Computed values

Fe2Co (I4/mmm) was studied in DFT-r2SCAN, where its net magnetic moment equals 7.4 μB per formula unit.